DFT results

Calculations on Mg2Pd8Sb [Immm, orthorhombic] with r²SCAN yield a field gradient Vzz (Mg) of -0.40 ×10²¹ V/m², a field gradient's asymmetry (Mg) of 0.09, a quadrupole coupling size (Mg) of 1.94 MHz, a highest NQR line (Mg) of 0.579 MHz, a field gradient Vzz (Sb) of 12.1 ×10²¹ V/m² and a field gradient's asymmetry (Sb) of 0.50. Calculations on KCaF3 (potassium calcium fluoride) [Pm-3m, cubic] with r²SCAN yield a field gradient Vzz (K) of 0.00 ×10²¹ V/m², a field gradient Vzz (Ca) of 0.00 ×10²¹ V/m², a field gradient Vzz (F) of -0.30 ×10²¹ V/m² and a field gradient's asymmetry (F) of 0.00. With r²SCAN, we obtain for NiAs-type titanium monosulfide a field gradient Vzz (Ti) of -1.27 ×10²¹ V/m², a field gradient's asymmetry (Ti) of 0.00, a quadrupole coupling size (Ti) of 7.60 MHz, a highest NQR line (Ti) of 1.63 MHz, a field gradient Vzz (S) of 2.54 ×10²¹ V/m² and a field gradient's asymmetry (S) of 0.00. With r²SCAN, we obtain for Y6CoRh5 [Cmmm, orthorhombic] a field gradient Vzz (Co) of -0.75 ×10²¹ V/m², a field gradient's asymmetry (Co) of 0.03, a quadrupole coupling size (Co) of 7.58 MHz and a highest NQR line (Co) of 1.62 MHz. Calculations on Ni12Ga3Ge [P4/mmm, tetragonal] with r²SCAN yield a field gradient Vzz (Ge) of 0.25 ×10²¹ V/m², a field gradient's asymmetry (Ge) of 0.00, a quadrupole coupling size (Ge) of 1.19 MHz and a highest NQR line (Ge) of 0.199 MHz. With r²SCAN, we obtain for Ag3Ga [P-6m2] a field gradient Vzz (Ga) of -4.56 ×10²¹ V/m², a field gradient's asymmetry (Ga) of 0.00, a quadrupole coupling size (Ga) of 18.8 MHz and a highest NQR line (Ga) of 9.42 MHz. With r²SCAN, we obtain for BaAl(BO3)F2 (BABF) [P6_3/m, hexagonal] a field gradient Vzz (Ba) of -2.51 ×10²¹ V/m², a field gradient's asymmetry (Ba) of 0.00, a quadrupole coupling size (Ba) of 14.3 MHz, a highest NQR line (Ba) of 7.17 MHz, a field gradient Vzz (Al) of 1.55 ×10²¹ V/m² and a field gradient's asymmetry (Al) of 0.00. With r²SCAN, we obtain for FeRu2Ir6 [C2/m] a field gradient Vzz (Fe) of -0.93 ×10²¹ V/m², a field gradient's asymmetry (Fe) of 0.56, a field gradient Vzz (Ru) of 1.69 ×10²¹ V/m², a field gradient's asymmetry (Ru) of 0.95, a quadrupole coupling size (Ru) of 18.8 MHz and a highest NQR line (Ru) of 5.00 MHz. Calculations on Ti2PdZn [I4/mmm, tetragonal] with r²SCAN yield a field gradient Vzz (Ti) of 1.35 ×10²¹ V/m², a field gradient's asymmetry (Ti) of 0.00, a quadrupole coupling size (Ti) of 8.08 MHz, a highest NQR line (Ti) of 1.73 MHz, a field gradient Vzz (Pd) of -7.62 ×10²¹ V/m² and a field gradient's asymmetry (Pd) of 0.00. With r2SCAN+rVV10, we obtain for KInZrCl6 [P-31c] a field gradient Vzz (Cl) of 6.28 ×10²¹ V/m², a field gradient's asymmetry (Cl) of 0.36, a quadrupole coupling size (Cl) of 12.4 MHz and a highest NQR line (Cl) of 6.34 MHz. Calculations on KYCuSe3 [P2_1/m, monoclinic] with r2SCAN+rVV10 yield a field gradient Vzz (Cu) of -5.03 ×10²¹ V/m², a field gradient's asymmetry (Cu) of 0.58, a quadrupole coupling size (Cu) of 26.8 MHz and a highest NQR line (Cu) of 14.1 MHz. With r²SCAN, we obtain for BaAu2Al2 [C2/c, monoclinic] a field gradient Vzz (Ba) of 1.69 ×10²¹ V/m², a field gradient's asymmetry (Ba) of 0.37, a quadrupole coupling size (Ba) of 9.64 MHz, a highest NQR line (Ba) of 4.93 MHz, a field gradient Vzz (Al) of 2.02 ×10²¹ V/m² and a field gradient's asymmetry (Al) of 0.47. With r2SCAN+rVV10, we obtain for C12H15ClN4O3 [P-1] a field gradient Vzz (Cl) of -2.85 ×10²¹ V/m², a field gradient's asymmetry (Cl) of 0.40, a quadrupole coupling size (Cl) of 5.63 MHz and a highest NQR line (Cl) of 2.89 MHz. Calculations on K2Dy4Cu4Se9 [C2/m, monoclinic] with r²SCAN yield a field gradient Vzz (K) of -0.84 ×10²¹ V/m², a field gradient's asymmetry (K) of 0.00, a quadrupole coupling size (K) of 1.22 MHz and a highest NQR line (K) of 0.612 MHz. With r²SCAN, we obtain for Nb2Pd6Pt [C2/m, monoclinic] a field gradient Vzz (Nb) of 1.32 ×10²¹ V/m², a field gradient's asymmetry (Nb) of 0.85, a quadrupole coupling size (Nb) of 10.2 MHz and a highest NQR line (Nb) of 1.60 MHz. With r²SCAN, we obtain for Y2AlB2 [Cmmm, orthorhombic] a field gradient Vzz (Y) of 1.54 ×10²¹ V/m², a field gradient's asymmetry (Y) of 0.96, a field gradient Vzz (Al) of 1.03 ×10²¹ V/m², a field gradient's asymmetry (Al) of 0.86, a quadrupole coupling size (Al) of 3.66 MHz and a highest NQR line (Al) of 0.990 MHz. Calculations on Mg3MoN4 [Pmn2_1, orthorhombic] with r²SCAN yield a field gradient Vzz (Mo) of 4.07 ×10²¹ V/m², a field gradient's asymmetry (Mo) of 0.23, a quadrupole coupling size (Mo) of 2.16 MHz and a highest NQR line (Mo) of 0.642 MHz. With r²SCAN, we obtain for Ca3PdGa3Sn2 [P-62m] a field gradient Vzz (Sn) of -25.5 ×10²¹ V/m² and a field gradient's asymmetry (Sn) of 0.00. Calculations on FeNi2Pt6 [P4_2/mnm, tetragonal] with r²SCAN yield a field gradient Vzz (Fe) of -1.99 ×10²¹ V/m², a field gradient's asymmetry (Fe) of 0.44, a field gradient Vzz (Ni) of 3.71 ×10²¹ V/m², a field gradient's asymmetry (Ni) of 0.41, a quadrupole coupling size (Ni) of 14.5 MHz and a highest NQR line (Ni) of 7.47 MHz. Calculations on ZnCoFe4O8 [R3m, rhombohedral] with r2SCAN+U yield a field gradient Vzz (Zn) of -0.76 ×10²¹ V/m², a field gradient's asymmetry (Zn) of 0.00, a quadrupole coupling size (Zn) of 2.24 MHz, a highest NQR line (Zn) of 0.672 MHz, a field gradient Vzz (Co) of 0.20 ×10²¹ V/m² and a field gradient's asymmetry (Co) of 0.00. Calculations on Pt3Cu2Zn4 [C2/m, monoclinic] with r²SCAN yield a field gradient Vzz (Cu) of 4.42 ×10²¹ V/m², a field gradient's asymmetry (Cu) of 0.03, a quadrupole coupling size (Cu) of 23.5 MHz and a highest NQR line (Cu) of 11.8 MHz. Calculations on Sc4CuC2Bi [P-6m2, hexagonal] with r²SCAN yield a field gradient Vzz (Cu) of 1.79 ×10²¹ V/m², a field gradient's asymmetry (Cu) of 0.00, a quadrupole coupling size (Cu) of 9.50 MHz, a highest NQR line (Cu) of 4.75 MHz, a field gradient Vzz (C) of 0.66 ×10²¹ V/m² and a field gradient's asymmetry (C) of 0.00. With r2SCAN+rVV10, we obtain for Na2SrBiH [P4/mmm] a field gradient Vzz (H) of 0.107 ×10²¹ V/m², a field gradient's asymmetry (H) of 0.00, a quadrupole coupling size (H) of 0.0074 MHz and a highest NQR line (H) of 0.0056 MHz. Calculations on Nd2SnS5 [Pbam, orthorhombic] with r²SCAN yield a field gradient Vzz (Sn) of 3.11 ×10²¹ V/m² and a field gradient's asymmetry (Sn) of 0.32. Calculations on NbVAu [Fmm2, orthorhombic] with r²SCAN yield a field gradient Vzz (Nb) of 4.13 ×10²¹ V/m², a field gradient's asymmetry (Nb) of 0.23, a quadrupole coupling size (Nb) of 31.9 MHz, a highest NQR line (Nb) of 5.30 MHz, a field gradient Vzz (V) of 1.62 ×10²¹ V/m² and a field gradient's asymmetry (V) of 0.56. Calculations on La4Sn2O [P2_1/m, monoclinic] with r²SCAN yield a field gradient Vzz (O) of -0.90 ×10²¹ V/m², a field gradient's asymmetry (O) of 0.39, a quadrupole coupling size (O) of 0.556 MHz and a highest NQR line (O) of 0.162 MHz. With r²SCAN, we obtain for Ca2PtN2 [I4/mmm, tetragonal] a field gradient Vzz (Ca) of 1.51 ×10²¹ V/m², a field gradient's asymmetry (Ca) of 0.12, a quadrupole coupling size (Ca) of 1.49 MHz, a highest NQR line (Ca) of 0.318 MHz, a field gradient Vzz (N) of -2.35 ×10²¹ V/m² and a field gradient's asymmetry (N) of 0.08. With r2SCAN+U+rVV10, we obtain for C20H28MnNa2O26 [C2/m, monoclinic] a field gradient Vzz (Na) of 0.88 ×10²¹ V/m², a field gradient's asymmetry (Na) of 0.51, a quadrupole coupling size (Na) of 2.21 MHz, a highest NQR line (Na) of 1.15 MHz, a field gradient Vzz (Mn) of -1.42 ×10²¹ V/m² and a field gradient's asymmetry (Mn) of 0.61. Calculations on Y3Cu3Sb4 [I-43d, cubic] with r²SCAN yield a field gradient Vzz (Sb) of -16.6 ×10²¹ V/m², a field gradient's asymmetry (Sb) of 0.00, a quadrupole coupling size (Sb) of 218 MHz and a highest NQR line (Sb) of 65.5 MHz. Calculations on SrHgI2 [R-3m, rhombohedral] with r2SCAN+rVV10 yield a field gradient Vzz (Sr) of 0.63 ×10²¹ V/m², a field gradient's asymmetry (Sr) of 0.00, a quadrupole coupling size (Sr) of 4.65 MHz, a highest NQR line (Sr) of 0.775 MHz, a field gradient Vzz (I) of -0.64 ×10²¹ V/m² and a field gradient's asymmetry (I) of 0.00. With r²SCAN, we obtain for Mg2Ir2Ge3 [C2/m] a field gradient Vzz (Mg) of -1.93 ×10²¹ V/m², a field gradient's asymmetry (Mg) of 0.68, a quadrupole coupling size (Mg) of 9.27 MHz and a highest NQR line (Mg) of 2.59 MHz. With r2SCAN+rVV10, we obtain for Cs2TiBr4Cl2 [C2/m] a field gradient Vzz (Cl) of 8.27 ×10²¹ V/m², a field gradient's asymmetry (Cl) of 0.14, a quadrupole coupling size (Cl) of 16.3 MHz and a highest NQR line (Cl) of 8.19 MHz.